Computed values

At the a learned potential, harmonic, on a structure that the potential relaxed and DFT didn't level, Mo₃V₃Si₂ [R32, no. 155] shows a ratio of the lowest phonon gap's upper edge to its lower (1 if there is no gap) by a learned potential of 1.07, a zero-point energy by a learned potential of 46.8 meV per atom and a vibrational entropy at 298 K by a learned potential of 183.2 J/(mol K).

At the PBEsol+DMFT level, Al₃Cu₂CoZrHf₂ [Amm2, no. 38] shows an electronic heat capacity coefficient γ of 14.895 mJ/(mol K²).

At the r2SCAN meta-GGA level, Au₃Ho₃Sb₄ [I-43d, no. 220] shows a vibrational entropy (50 K) of 80 J/(mol K), a vibrational entropy (100 K) of 199 J/(mol K), a vibrational entropy (200 K) of 355 J/(mol K), a vibrational entropy (298 K) of 451 J/(mol K), a vibrational entropy (600 K) of 623 J/(mol K) and a vibrational entropy (1000 K) of 750 J/(mol K).

At the r2SCAN meta-GGA level, HfTi2Ni4As4 [Pm] shows an energy above hull of 20 meV/atom, a cohesive energy of 4.92 eV/atom, a states at Fermi level of 0.23 per eV per atom, an unenhanced Sommerfeld coefficient of 5.9 mJ/(mol K²), a density of 8.15 g/cm³ and a formation energy with spin-orbit coupling of -0.755 eV/atom.

According to r2SCAN meta-GGA, GaZn₂SrGe [Imm2, no. 44] has an energy above hull of 29 meV/atom, a cohesive energy of 2.71 eV/atom, a states at Fermi level of 0.20 per eV per atom, an unenhanced Sommerfeld coefficient of 2.30 mJ/(mol K²) and a density of 5.96 g/cm³.

According to r2SCAN meta-GGA, ReZnSr₂O₆ [I4/m, no. 87] has an energy above hull of 19 meV/atom, a cohesive energy of 5.37 eV/atom, a states at Fermi level of 0.25 per eV per atom, an unenhanced Sommerfeld coefficient of 5.8 mJ/(mol K²), a density of 7.01 g/cm³ and a formation energy with spin-orbit coupling of -2.401 eV/atom.

According to r2SCAN meta-GGA, HoP [Fm-3m, no. 225] has an energy above hull of 0.0 meV/atom, a states at Fermi level of 0.08 per eV per atom, an unenhanced Sommerfeld coefficient of 0.38 mJ/(mol K²) and a density of 7.28 g/cm³. Experimentally, it has a density of 7.304 g/cm³ (X-ray).

At the r2SCAN meta-GGA level, PdNiLa₂Sb₂ [P-6m2, no. 187] shows an energy above hull of 46 meV/atom, a cohesive energy of 4.72 eV/atom, a states at Fermi level of 0.26 per eV per atom, an unenhanced Sommerfeld coefficient of 3.66 mJ/(mol K²), a density of 7.67 g/cm³ and a formation energy with spin-orbit coupling of -1.099 eV/atom.

According to r²SCAN+rVV10, CaCl₂O₄ [Ccce, no. 68] has an isochoric heat capacity (50 K) of 23.8 J/(mol K), an isochoric heat capacity (100 K) of 68.6 J/(mol K), an isochoric heat capacity (200 K) of 115.5 J/(mol K), an isochoric heat capacity (298 K) of 136.5 J/(mol K), an isochoric heat capacity (600 K) of 161.0 J/(mol K) and an isochoric heat capacity (1000 K) of 169.4 J/(mol K).

At the PBEsol+DMFT level, NbMoW2Ru4Co8 [I4mm] (at 7.5 GPa) shows an electronic heat capacity coefficient γ of 35.18 mJ/(mol K²).

At the r2SCAN meta-GGA level, amorphous W58Cu25Fe17 (remark: a learned potential made the glass; some cells are partly ordered) shows a vibrational entropy at 300 K of 4.28 k_B per atom and a zero-point energy of 29.0 meV/atom.

At the r2SCAN meta-GGA level, Hf3Co2Rh [P4/mmm] shows an energy above hull of 18 meV/atom, a cohesive energy of 6.24 eV/atom, a states at Fermi level of 0.52 per eV per atom, an unenhanced Sommerfeld coefficient of 7.44 mJ/(mol K²), a density of 12.78 g/cm³ and a formation energy with spin-orbit coupling of -0.580 eV/atom.

According to r2SCAN meta-GGA, AlGaIr₂Co₂Hf₂ [P-4m2, no. 115] has an energy above hull of 0.0 meV/atom, a cohesive energy of 6.14 eV/atom, a states at Fermi level of 0.27 per eV per atom, an unenhanced Sommerfeld coefficient of 5.20 mJ/(mol K²), a density of 13.37 g/cm³ and a formation energy with spin-orbit coupling of -0.783 eV/atom.

At the r2SCAN meta-GGA level, AlSrGeF [P4/nmm, no. 129] shows an energy above hull of 0.0 meV/atom, a cohesive energy of 4.44 eV/atom, a states at Fermi level of 0.06 per eV per atom, an unenhanced Sommerfeld coefficient of 0.56 mJ/(mol K²) and a density of 4.32 g/cm³.

According to r2SCAN meta-GGA, Ga₂GeO₄F₂ [Pnma, no. 62] has an isochoric heat capacity (50 K) of 17.1 J/(mol K), an isochoric heat capacity (100 K) of 61.2 J/(mol K), an isochoric heat capacity (200 K) of 128.7 J/(mol K), an isochoric heat capacity (298 K) of 165.6 J/(mol K), an isochoric heat capacity (600 K) of 205.2 J/(mol K) and an isochoric heat capacity (1000 K) of 216.9 J/(mol K).

At the r2SCAN meta-GGA level, Al₂Ni₉Ta [P4/mmm, no. 123] shows an energy above hull of 0.0 meV/atom, a cohesive energy of 5.17 eV/atom, a states at Fermi level of 0.46 per eV per atom, an unenhanced Sommerfeld coefficient of 13.1 mJ/(mol K²), a density of 9.36 g/cm³ and a formation energy with spin-orbit coupling of -0.419 eV/atom.